{"formula": "Al2 Ga2 P3 Sb1", "sg": "P3m1", "xc": "MACE-MPA-0 (machine-learned potential)", "ΔEf [eV per atom]": -0.40}
{"formula": "Fe1 Mn2 N3", "sg": "I4/mmm", "xc": "r2SCAN meta-GGA", "bulk elastic modulus [GPa]": 204}
{"formula": "LaBiO4", "sg": "C2/c", "case": "(010) surface, ending in 2 O over La", "xc": "r2SCAN meta-GGA", "occupied surface-state level above the bulk VBM [eV]": 0.26, "azimuthally averaged tensile surface stress [N/m]": 1.1}
{"formula": "O5 Si1 Sr1 Ti1", "sg": "C2/c", "case": "point defect V_Si", "xc": "r2SCAN with HSE06 band edges", "ε(4+/3+) − Ev [eV]": 1.02, "Ec − ε(4+/3+) [eV]": 3.50, "ε(3+/2+) − Ev [eV]": 1.59, "Ec − ε(3+/2+) [eV]": 2.93, "ε(2+/+) − Ev [eV]": 1.79, "Ec − ε(2+/+) [eV]": 2.73}
{"formula": "(101)-oriented In2 La1 Pd4 surface", "sg": "I4/mmm", "case": "terminated by a half layer of La over In", "xc": "r2SCAN meta-GGA", "change in distance of the outermost La atoms from the slab midplane on relaxation [angstrom]": -0.54}
{"formula": "Ge2 Pt5 Y1", "sg": "Immm", "xc": "r2SCAN meta-GGA", "4p orbital population per Ge atom (occupied states)": 2.9, "centre of gravity of the occupied Ge 4p states with respect to the Fermi energy [eV]": -5.06}
{"formula": "trigonal Si3N4(10-10) on top of tetragonal SnO(001)", "xc": "r2SCAN+rVV10", "work of interfacial separation [J/m²]": 0.973, "shortest film–substrate distance [angstrom]": 2.07, "interface dipole potential [eV]": 0.534}
{"formula": "Hg2 Se1 Te3 Zn2", "sg": "C2", "xc": "r2SCAN+rVV10", "remark": "with spin-orbit coupling", "formation energy ΔEcp relative to the most competing phases [meV per atom]": 41}
{"formula": "Au5 Ru1 Zn6", "sg": "Cmmm", "xc": "r2SCAN meta-GGA", "imaginary part of the interband dielectric function at 0.5 eV": 117, "imaginary part of the interband dielectric function at 0.75 eV": 74, "imaginary part of the interband dielectric function at 1 eV": 45, "imaginary part of the interband dielectric function at 1.25 eV": 27, "imaginary part of the interband dielectric function at 1.5 eV": 20, "imaginary part of the interband dielectric function at 2 eV": 14}
{"formula": "As1 Au1 Sn1", "sg": "C2", "xc": "r2SCAN+rVV10", "Pugh's ductility index (B/G)": 2.13, "speed of longitudinal sound waves [km/s]": 3.38, "transverse speed of sound [km/s]": 1.82, "Debye-averaged speed of sound [km/s]": 2.03, "ΘD [K]": 208, "κL,min [W/mK]": 0.46}
{"formula": "Ca1 Ga4 Ru1", "sg": "Pmma", "xc": "r2SCAN meta-GGA", "ΔEf [eV per atom]": -0.44}
{"formula": "Al4 C1 O4", "sg": "Cmc21", "case": "-2% [010] uniaxial strain", "xc": "HSE06 hybrid DFT", "calculated E_gap [eV]": 5.16}
{"formula": "Au1 N1 Pd1 Sr2", "sg": "P4/mmm", "xc": "r2SCAN meta-GGA", "bulk elastic modulus [GPa]": 67}
{"formula": "La1 O6 Pd1 Sb1", "sg": "P312", "case": "point defect Zr_La", "xc": "r2SCAN with HSE06 band edges", "remark": "further charges may be stable", "full width at half maximum of the emission band at 300 K for hole capture at charge 0 [eV]": 0.61}
{"formula": "S2 Sb2 Te1", "sg": "R3m", "xc": "r2SCAN+rVV10", "effective mass of electrons [m_0]": 0.50}
{"formula": "Pt3 W1", "sg": "I4/mmm", "xc": "r2SCAN meta-GGA", "principal component of the electric field gradient at the tungsten site [×10²¹ V/m²]": 5.47, "EFG asymmetry parameter η at the W site": 0.00}
{"formula": "Pb1 Sn1 Te2", "sg": "R-3m", "case": "temperature: 300 K", "xc": "r2SCAN+rVV10", "size of cubic forces relative to harmonic forces in per cent for classical thermal motion": 27, "four-phonon scattering as a percentage of all scattering of heat-carrying phonons": 19, "percentage of lattice thermal conductivity from wave-like tunnelling": 21}
{"formula": "Sc8Co2Ag", "sg": "Imm2", "xc": "r2SCAN meta-GGA", "density of states at the Fermi level [per eV per atom]": 0.59}
{"formula": "Al3 Au2 Y1", "sg": "P6/mmm", "xc": "r2SCAN meta-GGA", "imaginary part of the interband dielectric function at 3 eV": 15, "imaginary part of the interband dielectric function at 5 eV": 7.0}
{"formula": "Fe2 Ge4 Sc3", "sg": "P-1", "xc": "r2SCAN meta-GGA", "3d orbital population per Sc atom (occupied states)": 1.9, "centre of gravity of the occupied Sc 3d states with respect to the Fermi energy [eV]": -2.08, "3d orbital population per Fe atom (occupied states)": 6.8, "centre of gravity of the occupied Fe 3d states with respect to the Fermi energy [eV]": -2.65, "4s orbital population per Ge atom (occupied states)": 1.4, "centre of gravity of the occupied Ge 4s states with respect to the Fermi energy [eV]": -9.13}
{"formula": "CdSnP2 chalcopyrite", "case": "temperature: 300, mass of: Cd, mass: 56.2", "xc": "Boltzmann equation in r2SCAN+rVV10, with Cd's mass set to 56.2", "average lattice thermal conductivity at 300 K (BTE, r2SCAN) with the atomic mass of one element changed [W/mK]": 24.21, "lattice thermal conductivity along the most conductive direction at 300 K (BTE, r2SCAN, atomic mass of one element changed) [W/mK]": 25.78, "lattice thermal conductivity along the least conductive direction at 300 K (BTE, r2SCAN, one element's atomic mass modified) [W/mK]": 23.42, "ratio of κph along the most conductive direction to that along the least conductive at 300 K with one element assigned a different mass (Boltzmann transport, r²SCAN meta-GGA)": 1.10, "r2SCAN BTE isotope-pure κph at T = 300 K, averaged over directions, with one element assigned a different mass [W/mK]": 25.86, "mean fractional linewidth ⟨Γ/ω⟩ at T = 300 K from the phonon BTE (r2SCAN, one element assigned a different mass) [%]": 0.50}
{"formula": "LiMgAlH6", "sg": "P321", "xc": "r2SCAN meta-GGA", "high-frequency dielectric constant": 3.75, "ionic contribution to the dielectric constant": 5.75, "RI": 1.94, "birefringence": 0.035, "reflectance in the transparent region below the gap": 0.102, "electronic polarizability volume [Å³ per formula unit]": 9.05}
{"formula": "TaNbMoMn", "sg": "F-43m", "case": "(110) surface, 11.0 Å film", "xc": "DFT (PBEsol)", "surface energy γ [J/m²]": 2.96}
{"formula": "α-BeO", "case": "point defect H_i", "xc": "HSE06 hybrid DFT", "net spin magnetic moment ms at defect charge +1 [Bohr magnetons]": 0, "net spin magnetic moment ms at defect charge -1 [Bohr magnetons]": 0}
{"formula": "Al2 Mn1 Mo1", "sg": "P4mm", "xc": "r2SCAN meta-GGA", "density of states at the Fermi level [per eV per atom]": 0.31}
{"formula": "Cu2 In1 Mn1 S4", "sg": "I-42m", "xc": "r2SCAN meta-GGA", "site-projected magnetic moment of Cu [Bohr magnetons]": -0.16, "site-projected magnetic moment of Mn [Bohr magnetons]": 3.96, "site-projected magnetic moment of S [Bohr magnetons]": -0.04}
{"formula": "Bi1 Cs5 O1", "sg": "Immm", "xc": "r2SCAN+rVV10", "pressure derivative of the band gap [meV/GPa]": 294, "calculated ∂Eg/∂(ln V) [eV]": -3.10, "calculated slope of the minimum direct gap vs. ln(V/V0) [eV]": -2.49, "B [GPa]": 10.6}
{"formula": "Cr2 Na3 O6 Sc1", "sg": "C2/m", "xc": "r2SCAN+U", "formation energy relative to the convex hull [meV per atom]": 15, "mass density [g/cm³]": 4.08}
{"formula": "AgVCl5", "sg": "C2/c", "xc": "r2SCAN+U+rVV10 shifted to the HSE06 gap", "calculated energy difference ΔE (absorption onset minus band gap) [eV]": 0.05, "direct absorption onset at α = 10 μm⁻¹ [eV]": 3.14, "direct contribution to the absorption coefficient at 589 nm [per μm]": 2.0, "ideal solar cell efficiency η (thickness L = 0.5 μm, direct absorption) [%]": 26.3}
{"formula": "LaY0.75Al0.25O3/Bi0.5La0.5InO3 heterostructure on a (001) Bi0.5La0.5InO3 substrate", "xc": "a dielectric-dependent hybrid + SOC", "remark": "this method failed a lab check: barrier for electrons", "CBO (Bi0.5La0.5InO3 relative to LaY0.75Al0.25O3) [eV]": -2.008}
{"formula": "Al3 Si1 Y4", "sg": "Imm2", "xc": "r2SCAN meta-GGA", "cell volume per atom [Å³ per atom]": 24.2}
{"formula": "Mg1 S3 Zn2", "sg": "Imm2", "xc": "r2SCAN meta-GGA", "average Bader volume of Mg [Å³]": 6.3, "average Bader volume of Zn [Å³]": 13.3, "average Bader volume of S [Å³]": 30.2}